Calculated properties

Compound & Symmetry & Functional & Result \\
\hline
BaNiIn & P21/m & r²SCAN+rVV10 & Drude plasma frequency 2.88 eV; root-mean-square Fermi velocity 3.77 ×10⁵ m/s; ρλ 24.0 ×10⁻¹⁶ Ω m²; ω$_p$,min 1.89 eV; largest principal plasma frequency 3.42 eV; product of bulk resistivity and mean free path (ρ$_{0λ}$) along the optimal axis 15.8 ×10⁻¹⁶ Ω m² \\
PrNiSb2 & P4/nmm & r2SCAN meta-GGA & Drude plasma frequency 3.66 eV; root-mean-square Fermi velocity 4.62 ×10⁵ m/s; ρλ 18.9 ×10⁻¹⁶ Ω m²; ω$_p$,min 2.12 eV; largest principal plasma frequency 4.22 eV; product of bulk resistivity and mean free path (ρ$_{0λ}$) along the optimal axis 14.7 ×10⁻¹⁶ Ω m² \\
Cu3Nb(PO4)4 & Pm & r2SCAN meta-GGA & Drude plasma frequency 0.76 eV; root-mean-square Fermi velocity 1.87 ×10⁵ m/s; ρλ 171 ×10⁻¹⁶ Ω m²; ω$_p$,min 0.01 eV; largest principal plasma frequency 1.08 eV; product of bulk resistivity and mean free path (ρ$_{0λ}$) along the optimal axis 82.1 ×10⁻¹⁶ Ω m² \\
Ce$_2$UOs$_3$ & R$\bar{3}$m, #166 & r2SCAN meta-GGA & Drude plasma frequency 3.11 eV; root-mean-square Fermi velocity 2.70 ×10⁵ m/s; ρλ 14.6 ×10⁻¹⁶ Ω m²; ω$_p$,min 2.48 eV; largest principal plasma frequency 4.09 eV; product of bulk resistivity and mean free path (ρ$_{0λ}$) along the optimal axis 8.78 ×10⁻¹⁶ Ω m² \\
SrPt$_2$Au$_3$ & P6/mmm, #191 & r2SCAN meta-GGA & Drude plasma frequency 5.14 eV; root-mean-square Fermi velocity 7.79 ×10⁵ m/s; ρλ 16.3 ×10⁻¹⁶ Ω m²; ω$_p$,min 4.81 eV; largest principal plasma frequency 5.75 eV; product of bulk resistivity and mean free path (ρ$_{0λ}$) along the optimal axis 13.5 ×10⁻¹⁶ Ω m² \\
LaMgZn$_{17}$ & R3m, #160 & r2SCAN meta-GGA & Drude plasma frequency 3.92 eV; root-mean-square Fermi velocity 6.58 ×10⁵ m/s; ρλ 22.3 ×10⁻¹⁶ Ω m²; ω$_p$,min 3.63 eV; largest principal plasma frequency 4.06 eV; product of bulk resistivity and mean free path (ρ$_{0λ}$) along the optimal axis 20.9 ×10⁻¹⁶ Ω m² \\
La$_4$PTe$_3$ & R$\bar{3}$m, #166 & r²SCAN+rVV10 & Drude plasma frequency 3.29 eV; root-mean-square Fermi velocity 5.41 ×10⁵ m/s; ρλ 26.5 ×10⁻¹⁶ Ω m²; ω$_p$,min 2.62 eV; largest principal plasma frequency 3.58 eV; product of bulk resistivity and mean free path (ρ$_{0λ}$) along the optimal axis 22.9 ×10⁻¹⁶ Ω m² \\
Y$_3$Sc$_3$ReTe$_2$ & P$\bar{6}$2m, #189 & r2SCAN meta-GGA & Drude plasma frequency 1.76 eV; root-mean-square Fermi velocity 2.17 ×10⁵ m/s; ρλ 38.4 ×10⁻¹⁶ Ω m²; ω$_p$,min 1.64 eV; largest principal plasma frequency 1.97 eV; product of bulk resistivity and mean free path (ρ$_{0λ}$) along the optimal axis 28.8 ×10⁻¹⁶ Ω m² \\
AuSn$_3$Te$_4$ & R3m, #160 & r²SCAN+rVV10 & Drude plasma frequency 2.25 eV; root-mean-square Fermi velocity 4.07 ×10⁵ m/s; ρλ 42.5 ×10⁻¹⁶ Ω m²; ω$_p$,min 1.81 eV; largest principal plasma frequency 2.44 eV; product of bulk resistivity and mean free path (ρ$_{0λ}$) along the optimal axis 36.2 ×10⁻¹⁶ Ω m² \\
SrAg$_3$Cd$_2$ & P6/mmm, #191 & r2SCAN meta-GGA & Drude plasma frequency 6.17 eV; root-mean-square Fermi velocity 10.1 ×10⁵ m/s; ρλ 13.7 ×10⁻¹⁶ Ω m²; ω$_p$,min 5.34 eV; largest principal plasma frequency 7.58 eV; product of bulk resistivity and mean free path (ρ$_{0λ}$) along the optimal axis 9.42 ×10⁻¹⁶ Ω m² \\
Pt$_2$TiAl & Pmmn, #59 & r2SCAN meta-GGA & Drude plasma frequency 3.69 eV; root-mean-square Fermi velocity 3.60 ×10⁵ m/s; ρλ 14.2 ×10⁻¹⁶ Ω m²; ω$_p$,min 2.83 eV; largest principal plasma frequency 4.38 eV; product of bulk resistivity and mean free path (ρ$_{0λ}$) along the optimal axis 10.7 ×10⁻¹⁶ Ω m² \\
Ti3NbAl3 & P63/m & r2SCAN meta-GGA & Drude plasma frequency 1.97 eV; root-mean-square Fermi velocity 2.35 ×10⁵ m/s; ρλ 31.3 ×10⁻¹⁶ Ω m²; ω$_p$,min 1.87 eV; largest principal plasma frequency 2.15 eV; product of bulk resistivity and mean free path (ρ$_{0λ}$) along the optimal axis 25.8 ×10⁻¹⁶ Ω m² \\
Y6NiIr & Pmc21 & r2SCAN meta-GGA & Drude plasma frequency 1.38 eV; root-mean-square Fermi velocity 1.40 ×10⁵ m/s; ρλ 41.0 ×10⁻¹⁶ Ω m²; ω$_p$,min 1.20 eV; largest principal plasma frequency 1.48 eV; product of bulk resistivity and mean free path (ρ$_{0λ}$) along the optimal axis 36.2 ×10⁻¹⁶ Ω m² \\
CaSc$_3$Ru$_2$ & P4/mmm, #123 & r2SCAN meta-GGA & Drude plasma frequency 3.78 eV; root-mean-square Fermi velocity 4.64 ×10⁵ m/s; ρλ 17.8 ×10⁻¹⁶ Ω m²; ω$_p$,min 3.34 eV; largest principal plasma frequency 4.53 eV; product of bulk resistivity and mean free path (ρ$_{0λ}$) along the optimal axis 13.6 ×10⁻¹⁶ Ω m² \\
Mg2PtZn & Pmmn & r2SCAN meta-GGA & Drude plasma frequency 7.24 eV; root-mean-square Fermi velocity 9.95 ×10⁵ m/s; ρλ 9.71 ×10⁻¹⁶ Ω m²; ω$_p$,min 6.73 eV; largest principal plasma frequency 7.82 eV; product of bulk resistivity and mean free path (ρ$_{0λ}$) along the optimal axis 8.48 ×10⁻¹⁶ Ω m² \\
Sr2Rh2Al3 & C2/m & r2SCAN meta-GGA & Drude plasma frequency 3.37 eV; root-mean-square Fermi velocity 4.89 ×10⁵ m/s; ρλ 22.4 ×10⁻¹⁶ Ω m²; ω$_p$,min 2.51 eV; largest principal plasma frequency 4.19 eV; product of bulk resistivity and mean free path (ρ$_{0λ}$) along the optimal axis 16.3 ×10⁻¹⁶ Ω m² \\
Ba$_2$IrSi & P$\bar{3}$m1, #164 & r2SCAN meta-GGA & Drude plasma frequency 3.36 eV; root-mean-square Fermi velocity 5.62 ×10⁵ m/s; ρλ 25.0 ×10⁻¹⁶ Ω m²; ω$_p$,min 1.84 eV; largest principal plasma frequency 5.20 eV; product of bulk resistivity and mean free path (ρ$_{0λ}$) along the optimal axis 10.9 ×10⁻¹⁶ Ω m² \\
La2Cu4AlSn3 & P-4m2 & r2SCAN meta-GGA & Drude plasma frequency 4.49 eV; root-mean-square Fermi velocity 6.58 ×10⁵ m/s; ρλ 16.7 ×10⁻¹⁶ Ω m²; ω$_p$,min 3.58 eV; largest principal plasma frequency 4.88 eV; product of bulk resistivity and mean free path (ρ$_{0λ}$) along the optimal axis 14.2 ×10⁻¹⁶ Ω m² \\
BaPt$_2$Ga$_2$ & Fddd, #70 & r2SCAN meta-GGA & Drude plasma frequency 2.48 eV; root-mean-square Fermi velocity 4.51 ×10⁵ m/s; ρλ 39.8 ×10⁻¹⁶ Ω m²; ω$_p$,min 1.81 eV; largest principal plasma frequency 3.03 eV; product of bulk resistivity and mean free path (ρ$_{0λ}$) along the optimal axis 31.0 ×10⁻¹⁶ Ω m² \\
Y$_3$ScAu$_4$ & P4/mmm, #123 & r2SCAN meta-GGA & Drude plasma frequency 5.06 eV; root-mean-square Fermi velocity 6.25 ×10⁵ m/s; ρλ 12.6 ×10⁻¹⁶ Ω m²; ω$_p$,min 4.46 eV; largest principal plasma frequency 5.34 eV; product of bulk resistivity and mean free path (ρ$_{0λ}$) along the optimal axis 11.3 ×10⁻¹⁶ Ω m² \\
Y$_6$NS$_5$ & C2/m, #12 & r2SCAN meta-GGA & Drude plasma frequency 4.16 eV; root-mean-square Fermi velocity 6.15 ×10⁵ m/s; ρλ 18.2 ×10⁻¹⁶ Ω m²; ω$_p$,min 3.54 eV; largest principal plasma frequency 4.47 eV; product of bulk resistivity and mean free path (ρ$_{0λ}$) along the optimal axis 16.3 ×10⁻¹⁶ Ω m² \\
Cu$_3$Te$_2$Se & Imm2, #44 & r2SCAN meta-GGA & Drude plasma frequency 4.85 eV; root-mean-square Fermi velocity 5.41 ×10⁵ m/s; ρλ 12.1 ×10⁻¹⁶ Ω m²; ω$_p$,min 4.11 eV; largest principal plasma frequency 5.44 eV; product of bulk resistivity and mean free path (ρ$_{0λ}$) along the optimal axis 9.61 ×10⁻¹⁶ Ω m² \\
Sr2AgGa7 & P-4m2 & r2SCAN meta-GGA & Drude plasma frequency 4.49 eV; root-mean-square Fermi velocity 7.26 ×10⁵ m/s; ρλ 19.1 ×10⁻¹⁶ Ω m²; ω$_p$,min 3.08 eV; largest principal plasma frequency 5.05 eV; product of bulk resistivity and mean free path (ρ$_{0λ}$) along the optimal axis 15.6 ×10⁻¹⁶ Ω m² \\
Rh$_3$PtGa$_2$ & P2/m, #10 & r2SCAN meta-GGA & Drude plasma frequency 4.93 eV; root-mean-square Fermi velocity 4.35 ×10⁵ m/s; ρλ 9.63 ×10⁻¹⁶ Ω m²; ω$_p$,min 4.09 eV; largest principal plasma frequency 5.89 eV; product of bulk resistivity and mean free path (ρ$_{0λ}$) along the optimal axis 6.42 ×10⁻¹⁶ Ω m² \\
Ce & Cmcm & r2SCAN meta-GGA & Drude plasma frequency 4.54 eV; root-mean-square Fermi velocity 3.17 ×10⁵ m/s; ρλ 8.54 ×10⁻¹⁶ Ω m²; ω$_p$,min 4.19 eV; largest principal plasma frequency 5.00 eV; product of bulk resistivity and mean free path (ρ$_{0λ}$) along the optimal axis 7.01 ×10⁻¹⁶ Ω m² \\
TiTe & P$\bar{6}$m2, #187 & r2SCAN meta-GGA & Drude plasma frequency 1.09 eV; root-mean-square Fermi velocity 1.97 ×10⁵ m/s; ρλ 94.7 ×10⁻¹⁶ Ω m²; ω$_p$,min 1.03 eV; largest principal plasma frequency 1.21 eV; product of bulk resistivity and mean free path (ρ$_{0λ}$) along the optimal axis 80.9 ×10⁻¹⁶ Ω m² \\
Ti4Ru3Pd & Pmmm & r2SCAN meta-GGA & Drude plasma frequency 3.63 eV; root-mean-square Fermi velocity 3.08 ×10⁵ m/s; ρλ 13.3 ×10⁻¹⁶ Ω m²; ω$_p$,min 2.44 eV; largest principal plasma frequency 4.14 eV; product of bulk resistivity and mean free path (ρ$_{0λ}$) along the optimal axis 10.1 ×10⁻¹⁶ Ω m² \\
Ag5Pb2O6 & P-31m & r2SCAN meta-GGA & Drude plasma frequency 2.43 eV; root-mean-square Fermi velocity 6.01 ×10⁵ m/s; ρλ 49.7 ×10⁻¹⁶ Ω m²; ω$_p$,min 1.96 eV; largest principal plasma frequency 2.64 eV; product of bulk resistivity and mean free path (ρ$_{0λ}$) along the optimal axis 42.1 ×10⁻¹⁶ Ω m² \\
Ba2NiRuO6 & Fm-3m & r²SCAN+U & Drude plasma frequency 1.26 eV; root-mean-square Fermi velocity 1.01 ×10⁵ m/s; ρλ 34.1 ×10⁻¹⁶ Ω m²; degree of spin polarization of the current 100 % \\
Ti$_2$Pd$_9$Sb & P4/mmm, #123 & r2SCAN meta-GGA & Drude plasma frequency 2.41 eV; root-mean-square Fermi velocity 2.91 ×10⁵ m/s; ρλ 27.6 ×10⁻¹⁶ Ω m²; ω$_p$,min 1.82 eV; largest principal plasma frequency 2.66 eV; product of bulk resistivity and mean free path (ρ$_{0λ}$) along the optimal axis 22.6 ×10⁻¹⁶ Ω m² \\
Ba$_3$Rh$_4$Sn$_4$ & I$\bar{4}$3m, #217 & r2SCAN meta-GGA & Drude plasma frequency 2.09 eV; root-mean-square Fermi velocity 2.97 ×10⁵ m/s; ρλ 38.0 ×10⁻¹⁶ Ω m² \\
YRh$_5$InAs$_2$ & P4/mmm, #123 & r2SCAN meta-GGA & Drude plasma frequency 3.14 eV; root-mean-square Fermi velocity 3.32 ×10⁵ m/s; ρλ 18.3 ×10⁻¹⁶ Ω m²; ω$_p$,min 2.71 eV; largest principal plasma frequency 3.33 eV; product of bulk resistivity and mean free path (ρ$_{0λ}$) along the optimal axis 15.1 ×10⁻¹⁶ Ω m² \\